Simulation summary

monoclinic La6Ge2PSe3 in C2/m; r²SCAN+rVV10; DOS(E_F): 0.22 per eV per atom
tetragonal InLa5Ge2 in I4/mcm; r²SCAN; DOS(E_F): 0.82 per eV per atom
trigonal Ga2Mg7 in P-31m; r²SCAN; DOS(E_F): 0.32 per eV per atom
orthorhombic AlPd3Mn in Cmcm; r²SCAN; DOS(E_F): 0.40 per eV per atom
CaMg14Ti in Pm; r²SCAN; DOS(E_F): 0.39 per eV per atom
cubic Ga4Rh4Ba3 in I-43m; r²SCAN; DOS(E_F): 0.77 per eV per atom
monoclinic Ga4Pd2Y3 in C2/m; r²SCAN; DOS(E_F): 0.49 per eV per atom
monoclinic IrRh4La7 in Cm; r²SCAN; DOS(E_F): 0.60 per eV per atom
orthorhombic ZrCuSrS3 in Cmcm; r²SCAN; DOS(E_F): 0.34 per eV per atom
In5Ga5Bi in P-6m2; r²SCAN; DOS(E_F): 0.28 per eV per atom
hexagonal Bi3ZnHf5 in P63/mcm; r²SCAN; DOS(E_F): 0.39 per eV per atom
tetragonal SnScSr in P4/nmm; r²SCAN; DOS(E_F): 0.15 per eV per atom
tetragonal ZnPt9Rh2 in P4/mmm; r²SCAN; DOS(E_F): 1.28 per eV per atom
trigonal ZrHf3C2Sb2 in P3m1; r²SCAN; DOS(E_F): 0.44 per eV per atom
monoclinic PdRhBa5 in C2/c; r²SCAN; DOS(E_F): 0.68 per eV per atom
rhombohedral GaIn2Pd4La in R-3m; r²SCAN; DOS(E_F): 0.48 per eV per atom